DFT results

According to GGA-PBEsol, Ag6TaMg [P4/mmm] has a cell volume V of 136.4 Å³ and a number of atoms in the cell of 8. According to GGA-PBEsol, Al2GaPAs2 [Imm2] has a cell volume V (12 atoms) of 263.6 Å³. At the DFT-LDA level, InAl2B3N6 [P31m] shows a cell volume V (Z = 1) of 104.0 Å³. According to GGA-PBEsol, Pb6SSeTe4 [Cm] has a cell volume V of 749.5 Å³, a number of atoms in the cell of 24 and a volume per atom of 31.23 Å³. At the r²SCAN+rVV10 level, C6H6O7 [P212121] shows a cell volume V of 687.8 Å³, a number of formula units Z of 4 and a volume per atom of 9.050 Å³. According to r²SCAN, delta-SnAu [P63/mmc] has a cell volume V (Z = 2) of 92.02 Å³ and a volume per atom of 23.00 Å³. According to r²SCAN+rVV10, RuY2O6 [P2/c] has a cell volume V of 438.8 Å³, a number of formula units Z of 4 and a volume per atom of 12.19 Å³. According to GGA-PBEsol, NaCaAsO4 [I-4] has a cell volume V (Z = 2) of 247.8 Å³. At the GAM level, Ca2CdPBi [Cmc21] shows a cell volume V of 573.2 Å³ and a number of atoms in the cell of 20. At the PET-OMAD-S (machine-learned potential) level, RhMoTaTi [F-43m] shows a cell volume V (16 atoms) of 245.7 Å³. At the PBE+D3(BJ) level, NbSSe [R3m] shows a cell volume V (hexagonal axes, Z = 3) of 177.0 Å³ and a volume per atom of 19.67 Å³. At the r²SCAN level, Ag2HgGeS2Te2 [Ama2] shows a cell volume V (32 atoms) of 881.5 Å³. According to GGA-PBEsol, VNbC [P3m1] has a cell volume V of 36.74 Å³ and a number of formula units Z of 1. At the r²SCAN level, SnGePb6 [P3m1] shows a cell volume V (8 atoms) of 308.3 Å³. According to GGA-PBE, CSiGe [Cm] has a cell volume V (Z = 4) of 173.4 Å³. According to GGA-PBE, LaYS3 [P3m1] has a cell volume V of 125.8 Å³ and a number of atoms in the cell of 5. According to MACE-MPA-0 (machine-learned potential), WHfCN [P3m1] has a cell volume V (4 atoms) of 44.75 Å³ and a volume per atom of 11.19 Å³. At the r²SCAN-L level, Ga2In3P4As [Imm2] shows a cell volume V of 481.0 Å³ and a number of formula units Z of 2. At the GGA-PBEsol level, InAlS2 [R-3m] shows a cell volume V (hexagonal axes) of 238.0 Å³ and a number of atoms in the cell of 12. At the GGA-PBE level, chalcopyrite ZnGeAs2 shows a cell volume V (16 atoms) of 375.5 Å³ and a volume per atom of 23.47 Å³. At the r²SCAN+rVV10 level, FrZnCmS3 [Cmcm] shows a cell volume V of 678.2 Å³ and a number of atoms in the cell of 24. At the GGA-PBE level, InSc2Y2N5 [I4/mmm] shows a cell volume V (20 atoms) of 264.0 Å³. At the r²SCAN level, SnPb4Te5 [R-3m] shows a cell volume V (hexagonal axes) of 1031 Å³ and a number of formula units Z of 3. According to GGA-PBE, SiSn [P-3m1] has a cell volume V of 334.0 Å³ and a number of formula units Z of 6. According to GGA-PBEsol, Y4Ir2AgAuC2 [I4/mmm] has a cell volume V of 375.7 Å³ and a number of formula units Z of 2. According to SevenNet-0 (machine-learned potential), Rb2NbPAs [Immm] has a cell volume V of 306.4 Å³ and a number of atoms in the cell of 10. According to r²SCAN+U, InAl2TiO6 [Pbcn] has a cell volume V (40 atoms) of 417.6 Å³. At the PET-OMAD-S (machine-learned potential) level, Zr3HfC2N2 [Cmmm] shows a cell volume V (16 atoms) of 193.9 Å³ and a volume per atom of 12.12 Å³. According to PET-OMAD-S (machine-learned potential), HfCu2BaTe4 [I222] has a cell volume V (Z = 2) of 495.3 Å³ and a volume per atom of 30.96 Å³. At the GGA-PBEsol level, Sn4Au2Pd [R-3m] shows a cell volume V (hexagonal axes, Z = 3) of 474.4 Å³. According to r²SCAN, AlGa4B3Sb8 [Pmm2] has a cell volume V (16 atoms) of 395.2 Å³. At the rVV10 level, Sc2Mg2S2Se3 [P-3m1] shows a cell volume V (9 atoms) of 225.2 Å³ and a volume per atom of 25.02 Å³.